First-principles data

zirconium triselenide (ZrSe₃) (space group P2₁/m, No. 11), free-standing 2D crystal, 1 layer
functional: r²SCAN+D3(BJ)
cleavage energy: 0.36 J/m2

Ni₃CdBiS₂ (space group R-3m, No. 166)
functional: DFT (PBEsol)
lowest optical vibration at Γ: 62 cm⁻¹
highest vibration at Γ, without the longitudinal shift: 397 cm⁻¹

Cs₂HgF₄ (space group I4/mmm, No. 139)
functional: r2SCAN meta-GGA
density: 5.76 g/cm³
energy above competing phases: -8 meV/atom
cohesive energy: 3.17 eV/atom

CuVO₃ (space group R3c, No. 161)
functional: r2SCAN meta-GGA
remark: without LO-TO splitting
highest zone-center phonon frequency: 780 cm-1

TiTaRhAl (space group P4mm, No. 99)
functional: PET-MAD-S 1.6 (machine-learned potential)
elastic constant C44: 83.22 GPa
Poisson's ratio (Hill average): 0.337
longitudinal speed of sound in a polycrystal: 5.015 km/s
transverse speed of sound in a polycrystal: 2.487 km/s
elastic Debye temperature: 332.9 K

cadmium telluride (CdTe)
functional: HSE06@PBE
theoretical band gap: 1.44 eV
expt.: band gap = 1.45 eV (298 K)

Co₂Ni₃Zn₅ (space group P4/mmm, No. 123), double counting: fixed, kelvin: 600
functional: PBEsol+DMFT at 600 K with a fixed double counting, paramagnetic
mass enhancement by DMFT: 2.5
electronic heat capacity coefficient γ by DMFT, per formula unit: 48.8 mJ/(mol K²)
paramagnet's largest lasting local moment along one axis by DMFT: 0.9 μB
largest instantaneous local moment along one axis by DMFT: 1.52 μB

ZrH₂B₂O₄ (space group P-4m2, No. 115)
functional: HSE06 hybrid DFT
theoretical band gap: 5.43 eV

BeZnSeTe (space group R3m, No. 160), +3% uniaxial strain along [0001], other dimensions held
functional: MACE-MPA-0 (machine-learned potential)
energy relative to the unstrained cell: 7.838 meV/atom
uniaxial stress, positive in tension: 3.497 GPa

barium platinate (BaPtO₃) (space group Pm-3m, No. 221)
functional: HSE06 hybrid DFT
density: 9.62 g/cm³

AcMg2 (space group P63/mmc)
functional: PBEsol with the coupling to phonons
Sommerfeld coefficient γ: 16.86 mJ/(mol K²)

VFeRu2 (space group Fm-3m)
functional: r2SCAN meta-GGA
largest atomic moment: 3.37 μB
magnetisation: 1.03 T
size of the spin polarisation at Fermi level: 25 %
lead of parallel spins over the best other order: 4.5 meV per magnetic atom